Simulation summary

When MnFe5Tl4 [P4/mmm] is calculated with optB86b-vdW+SOC (remark: another spin order may be lower), the net magnetic moment is 12.96 μB/formula unit.

When Li₂ThN₂ [P3̄m1] is calculated with r2SCAN, the total moment μ_tot is 0.00 μB per formula unit.

When Sr₈Pd [Fm3̄m] is calculated with r2SCAN+rVV10, the total magnetic moment is 1.06 μB/formula unit.

We ran PW91 on GdLi [Pm3̄m] (remark: another spin order may be lower) and found that its net moment is 8.27 μB/formula unit.

We ran HSE06 on CsCl₂F₇ [C2/m] and found that its magnetic moment is 0.00 μB per formula unit.

We ran r2SCAN on Ba20Bi3Sc8O28 [P4/mmm] (remark: the magnetic order is undecided) and found that its total spin moment is 0.99 μB per formula unit.

We ran vdW-DF3-opt2 on Sr₆Pb₁₂(OH)₄S₁₅Br₂ [C2/m] and found that its total spin moment is 0.00 μB/formula unit.

When Y2Th3N6 [C2/m] is calculated with r2SCAN, the net moment is 0.00 μB/formula unit.

When β-silver molybdate is calculated with r2SCAN, the magnetic moment per formula unit is 0.00 μB.

We ran PBE on alpha-zirconium monosilicide [Pnma] and found that its total magnetic moment per formula unit is 0.00 μB.

We ran r2SCAN on UAu₂Pb [P6₃/mmc] and found that its net moment is 0.00 μB/formula unit.

When PdAs₂O₆ (palladium metaarsenate) [P3̄1m] is calculated with r2SCAN, the total magnetic moment per formula unit is 0.00 μB.

When CoPtAl₂ [P1] is calculated with HSE06 (remark: another spin order may be lower), the magnetic moment is 1.11 μB/formula unit.

We ran r2SCAN+U on MoO₂ (molybdenum dioxide) [Pnma] and found that its M_tot per f.u. is 2.00 μB.

When perovskite calcium hafnate is calculated with r2SCAN, the net magnetic moment is 0.00 μB per formula unit.

We ran LDA on YMnFeGe₂ [I4̄m2] (remark: doubtful: the result may owe much to the strain of another method's geometry; other calculations of this phase find no net moment) and found that its net magnetic moment is 3.59 μB per formula unit.

When Cd₂Pb₂As₃P [C2] is calculated with r2SCAN+rVV10, the total moment μ_tot is 0.00 μB per formula unit.

We ran r2SCAN on Rb2CuVO4 [P-4] and found that its total spin moment is 0.00 μB per formula unit.

When Fe₃Al (triiron aluminide) [Fm3̄m] is calculated with WC, the magnetic moment per formula unit is 5.71 μB.

When La₂Be₃SiB₄O₁₄ [P1] is calculated with r2SCAN, the total magnetic moment per formula unit is 0.00 μB.

When CuSnO₃ (copper stannate) [Pmma] is calculated with MS0 (remark: another spin order may be lower), the total spin moment is 1.00 μB/formula unit.

When ScRh₄Ir [C2/m] is calculated with r2SCAN, the magnetic moment per formula unit is 0.00 μB.

When TlCdCrF6 [P312] is calculated with sX-LDA (remark: another spin order may be lower), the total magnetic moment is 3.00 μB/formula unit.

We ran r2SCAN on Ta4MnSi [P4/mcc] and found that its magnetic moment is 0.00 μB per formula unit.

We ran r2SCAN on Ba₆Sr₄V₆O₂₅ [P3] and found that its net moment is 0.00 μB/formula unit.

We ran MVS on L12 Fe₃Ge and found that its net moment per formula unit is 7.81 μB.

We ran r2SCAN on Sc2NiSi [Amm2] and found that its total magnetic moment is 0.00 μB/formula unit.

When pseudowollastonite-type barium germanate is calculated with r2SCAN+rVV10, the total magnetic moment per formula unit is 0.00 μB.

When CaMnO₂ [C2/m] is calculated with r2SCAN, the net magnetic moment is 0.00 μB per formula unit.

When LuMn₂Si₂ [I4/mmm] is calculated with r2SCAN, the total moment μ_tot is 0.00 μB per formula unit.

When RuMnAl₂ [P4/mmm] is calculated with PBEsol (remark: doubtful; other calculations of this phase find no net moment), the magnetic moment is 2.40 μB per formula unit.

We ran r2SCAN on Ag₁₅Pd₂Ir₁₅S₃₂ [P2/m] and found that its magnetic moment is 0.00 μB per formula unit.